DFT results

Q: What does DFT-PBE give for Cd5S4Se in R3m?
A: The volume of the conventional unit cell (hexagonal axes) is 806.5 Å³, the number of formula units Z is 3 and the volume per atom is 26.88 Å³.

Q: What does hybrid DFT (HSE06) give for ordered Mg₀.₂₅Hg₀.₇₅S₀.₅Te₀.₅ in Cm?
A: The volume of the conventional unit cell (16 atoms) is 479.3 Å³.

Task: estimate the MACE-MPA-0 (machine-learned potential) result for TiNbC₂ in P4/mmm.
Answer: volume of the conventional unit cell (4 atoms) 43.20 Å³

Q: What does r2SCAN+D3(BJ) give for CdPO₂F in P2₁/m?
A: The volume of the conventional unit cell is 140.6 Å³, the number of atoms in the cell is 10 and the volume per atom is 14.06 Å³.

Q: What does DFT-PBEsol give for Pd₅Au₇ in C2/m?
A: The volume of the conventional unit cell is 382.9 Å³ and the number of formula units Z is 2.

Task: estimate the DFT (r2SCAN) result for Sn2OSe in Pnma.
Answer: volume of the conventional unit cell (Z = 4) 373.0 Å³

Task: estimate the rVV10 result for Rb₃Ti₃O(PO₄)₃(P₂O₇) in Pca2₁.
Answer: volume of the conventional unit cell 1751 Å³ and number of atoms in the cell 124

Task: estimate the r2SCAN+D3(BJ) result for ZrHf₂Se₆ in P3̄1m.
Answer: volume of the conventional unit cell (Z = 1) 227.0 Å³ and volume per atom 25.23 Å³

Task: estimate the DFT-PBE result for rock-salt YN in Fm-3m.
Answer: volume of the conventional unit cell 118.1 Å³ and number of atoms in the cell 8

Task: estimate the DFT-PBEsol result for NaMgAlO3 in C2/c.
Answer: volume of the conventional unit cell 272.3 Å³, number of atoms in the cell 24 and volume per atom 11.34 Å³

Q: What does DFT-PBEsol give for NiSbO₄ in I4₁md?
A: The volume of the conventional unit cell (24 atoms) is 251.8 Å³.

Q: What does PET-OMAD-S (machine-learned potential) give for BaMg₆Ag₂Au₂ in Amm2?
A: The volume of the conventional unit cell (22 atoms) is 478.2 Å³ and the volume per atom is 21.74 Å³.